Simulation summary

According to r2SCAN+rVV10, CsTlGeSeS2 in C2/m has an electron effective mass along [10−1] of 0.81 mₑ, an electron effective mass along [010] of 1.1 mₑ and an effective mass of electrons at an angle of 21° to the normal of the ab plane of 1.9 mₑ.
According to r2SCAN meta-GGA, Rb4CuCd3F12 in I4/mmm has a conduction-band effective mass along c of 16 mₑ.
According to r2SCAN meta-GGA, SbO(SO4) in P-1 has a me* (10° from [001]) of 0.24 mₑ, an electron effective mass along a direction 22° from [11−1] of 0.93 mₑ and an electron effective mass along a direction 17° from [1−10] of 5.7 mₑ.
According to r2SCAN+rVV10, Na2LiSnBr6 in R3 has an in-plane (ab) electron effective mass of 4.0 mₑ.
At the r2SCAN+rVV10 level, LiNd5Se8 in I-4 shows an in-plane (ab) electron effective mass of 0.54 mₑ and a conduction-band effective mass along c of 0.76 mₑ.
At the r2SCAN+rVV10 level, (H3O)Ag(HSO4)2 in P21/c shows an electron effective mass along a direction 9° from [101] of 0.54 mₑ, an electron effective mass along [010] of 0.56 mₑ and an electron effective mass along a direction 19° from [10−1] of 0.59 mₑ.
According to r2SCAN+rVV10, C11H8Cl2N2OS in P-1 has an electron mass in a direction 10° away from the perpendicular to the b–c plane of 4.0 mₑ, an electron effective mass along a direction 14° from [011] of 14 mₑ and an electron effective mass along a direction 15° from [01−1] of 20 mₑ.
At the r2SCAN meta-GGA level, Ca2CuRuO6 in P21/c shows a conduction-band effective mass at 5° from the a axis of 2.2 mₑ, an electron effective mass along [010] of 2.8 mₑ and an effective mass of electrons at an angle of 5° to the normal of the ab plane of 7.6 mₑ.
According to r2SCAN meta-GGA, BaV2O4(SeO3)2·H2O in P2_1/c has an electron effective mass along [010] of 0.63 mₑ and a conduction-band effective mass along a of 25 mₑ.
At the r2SCAN meta-GGA level, PbBe2(BO3)2 in P-1 shows an electron mass in a direction 22° away from the perpendicular to the b–c plane of 0.58 mₑ, an electron effective mass along a direction 13° from [01−1] of 1.1 mₑ and an electron effective mass along a direction 12° from [110] of 19 mₑ.
At the r2SCAN+rVV10 level, Ca2CdAs2 in Cmc2_1 shows an electron effective mass along [010] of 0.18 mₑ, a conduction-band effective mass along c of 0.18 mₑ and a conduction-band effective mass along a of 0.22 mₑ.
At the r2SCAN+U+rVV10 level, CsTl2MnBr5 in I4/mcm shows an in-plane (ab) electron effective mass of 0.79 mₑ and a conduction-band effective mass along c of 1.8 mₑ.
According to r2SCAN+rVV10, Ba2SrAs4 in Fdd2 has a conduction-band effective mass along c of 0.41 mₑ, an electron effective mass along [010] of 0.48 mₑ and a conduction-band effective mass along a of 0.77 mₑ.
At the r2SCAN+rVV10 level, Er7C2NI12 in P-1 shows an electron effective mass along a direction 3° from [111] of 0.95 mₑ, an electron effective mass along a direction 21° from [11−1] of 1.5 mₑ and an electron effective mass along a direction 11° from [1−10] of 12 mₑ.
According to r2SCAN+U+rVV10, C2H6FeO6 in P21/c has a conduction-band effective mass along c of 8.0 mₑ and an electron effective mass along [010] of 8.7 mₑ.
At the r2SCAN+rVV10 level, C14H12CoF2O6 in P2_1/c shows an electron effective mass along [010] of 7.0 mₑ and a conduction-band effective mass along c of 14 mₑ.
According to r2SCAN meta-GGA, Tb2Cu(SO4)2(TeO3)2 in P-1 has an electron mass in a direction 15° away from the perpendicular to the b–c plane of 39 mₑ.
At the r2SCAN+rVV10 level, Ba2ZnAs2 in Ibam shows a conduction-band effective mass along c of 0.32 mₑ, an electron effective mass along [010] of 0.65 mₑ and a conduction-band effective mass along a of 1.2 mₑ.
At the r2SCAN+rVV10 level, Cs2Ga6Ge3Te14 in P-3m1 shows an in-plane (ab) electron effective mass of 0.18 mₑ and a conduction-band effective mass along c of 1.2 mₑ.
At the r2SCAN+rVV10 level, Tl2Sc2US6 in C2/m shows an electron effective mass along [010] of 2.8 mₑ, a conduction-band effective mass at 2° from the a axis of 3.7 mₑ and an effective mass of electrons at an angle of 2° to the normal of the ab plane of 39 mₑ.
At the r2SCAN+rVV10 level, K5CuPoO2 in P4/mmm shows an in-plane (ab) electron effective mass of 1.4 mₑ and a conduction-band effective mass along c of 0.58 mₑ.
At the r2SCAN+U level, Cs3Li2UCl9 in P-3m1 shows an in-plane (ab) electron effective mass of 9.7 mₑ and a conduction-band effective mass along c of 46 mₑ.
At the r2SCAN+rVV10 level, Na(O2)F2 in P-1 shows an electron effective mass along a direction 6° from [10−1] of 1.1 mₑ, an effective mass of electrons (6° from the normal to the a–c plane) of 12 mₑ and a conduction-band effective mass at 32° from the a axis of 27 mₑ.
At the r2SCAN meta-GGA level, SrY2PtO6 in P2_1/c shows an electron effective mass along [010] of 1.5 mₑ, an electron mass in a direction 11° away from the perpendicular to the b–c plane of 2.4 mₑ and a me* (11° from [001]) of 4.0 mₑ.
At the r2SCAN meta-GGA level, Rb5OsO6 in C2/m shows an electron effective mass along [101] of 1.4 mₑ, an electron effective mass along [010] of 6.2 mₑ and an electron effective mass along a direction 3° from [10−1] of 9.0 mₑ.
According to r2SCAN+rVV10, LiMnO4·3H2O in P63mc has an in-plane (ab) electron effective mass of 15 mₑ and a conduction-band effective mass along c of 17 mₑ.
According to r2SCAN+rVV10, C12H16K2MgN12O16 in C2/m has an electron effective mass along a direction 9° from [10−1] of 1.4 mₑ, an electron effective mass along a direction 24° from [101] of 7.5 mₑ and an electron effective mass along [010] of 27 mₑ.
According to r2SCAN+rVV10, Tl4Sm3DyS8 in R-3m has an in-plane (ab) electron effective mass of 0.80 mₑ and a conduction-band effective mass along c of 7.0 mₑ.
At the r2SCAN meta-GGA level, BaBeUS4 in P2_1/m shows an electron effective mass along [010] of 2.5 mₑ, an electron mass in a direction 19° away from the perpendicular to the b–c plane of 13 mₑ and a me* (19° from [001]) of 49 mₑ.
According to r2SCAN+U, MgFeAlO4 in P4_122 has an in-plane (ab) electron effective mass of 16 mₑ.
According to r2SCAN+U+rVV10, RbCdNiCl6 in C2 has an electron effective mass along [010] of 2.1 mₑ.
According to r2SCAN meta-GGA, BaCaZnO3 in Cmcm has a conduction-band effective mass along a of 0.38 mₑ, a conduction-band effective mass along c of 0.42 mₑ and an electron effective mass along [010] of 0.52 mₑ.